Calculated properties

| crystal | space group | functional | result |
|---|---|---|---|
| Ti₅Sb₃S | P6₃/mcm | DFT (r2SCAN) | cell volume (18 atoms) 321.1 Å³ |
| Fe₈Rh₃Al | Imm2 | DFT (r2SCAN) | cell volume V (24 atoms) 302.6 Å³ |
| Sc₂GaAlO₆ | Cm | DFT (PBEsol) | volume of the unit cell 211.3 Å³; number of atoms in the cell 20 |
| ZrHfSe4 | C2/m | r2SCAN+rVV10 | cell volume 305.1 Å³; number of atoms in the cell 12; volume per atom 25.42 Å³ |
| Sr₂PaP₃ | Immm | r2SCAN+rVV10 | volume of the conventional unit cell (Z = 2) 316.2 Å³ |
| Cu2Ga2Se3S | C2 | DFT-LDA | volume of the unit cell 328.7 Å³; number of formula units Z 2 |
| Te | Pm-3m | DFT (r2SCAN) | volume of the conventional unit cell (1 atom) 32.48 Å³; volume per atom 32.48 Å³ |
| ZrMoMgC | P6₃mc | DFT (r2SCAN) | volume of the unit cell (Z = 2) 132.1 Å³; volume per atom 16.51 Å³ |
| Cu2InSb | P4/mmm | DFT (PBEsol) | unit-cell volume (Z = 1) 71.10 Å³ |
| CsCl-type CoTi | - | EAM (force field) | unit cell volume (Z = 1) 28.36 Å³ |
| YVIr₂Sb₂ | Pmn2₁ | DFT (r2SCAN) | unit cell volume (Z = 2) 249.6 Å³ |
| MgCd3Si4P8 | P1 | HSEsol | unit cell volume 332.3 Å³; number of formula units Z 1 |
| NiCu₂In₄ | R-3m | DFT (PBEsol) | unit cell volume (hexagonal axes) 396.6 Å³; number of formula units Z 3 |
| CsS₂O₆ | R-3m | r2SCAN+D4 | volume of the conventional unit cell (hexagonal axes, Z = 6) 594.3 Å³ |
| Ru₃P₂ | P-3m1 | DFT-LDA | conventional cell volume (5 atoms) 66.44 Å³ |
| Hf₂NiSi₂ | C2/m | DFT (r2SCAN) | unit cell volume 309.2 Å³; number of formula units Z 4 |